DFT results

r2SCAN+rVV10 run on CuC32N8Cl16 (C2/m) finished: total spin moment = 1.00 μB/formula unit
r2SCAN+rVV10 run on LiAt (Fm-3m) finished: total spin moment per formula unit = 0.00 μB
optPBE-vdW run on Cr6CoRh (P-4m2) (remark: doubtful; another spin order may be lower) finished: net moment per formula unit = 1.16 μB
r2SCAN+U run on CrPoO2 (R-3m) finished: net moment = 3.2 μB/formula unit
r2SCAN run on Zr6Cu3P8 (P-6m2) finished: total magnetization per formula unit = 0.00 μ_B
r2SCAN+rVV10 run on Cd3(AsO4)2 (P2_1/c) finished: total spin moment = 0.00 μB per formula unit
r2SCAN run on BaSr2FeO5 (Immm) finished: total magnetic moment = 0.00 μB per formula unit
PBEsol run on delta3-MoN finished: total magnetic moment = 0.00 μB per formula unit